Computed values

OFR2 run on CaCrF5 (C2/c, monoclinic) finished: largest atomic spin magnetic moment = 2.795 μB
r2SCAN with HSE06 band edges run on M-YNbO4, Nb antisite on the Y site (remark: further charges may be stable) finished: E_ZPL (hole capture, initial charge +1) = 3.22 eV, E_rel (h⁺ capture at q = +1) = 0.88 eV, mean phonon energy E_ph for capture of a hole by the +1 charge state = 71 meV, lower-bound Huang-Rhys factor for capture of a hole by the defect with charge +1 = 12.4, classical hole capture barrier (q = +1) = 1.58 eV, vertical emission energy for radiative hole capture by the +1 state = 2.35 eV